DFT results

UGeO4 (space group I41/a) by DFT-HSE06 → largest sphere-integrated U moment magnitude 1.71 μ_B
triclinic WTeCl₉ (space group P1̄, no. 2) by DFT-HSE06 → largest sphere-integrated W moment magnitude 0.57 μ_B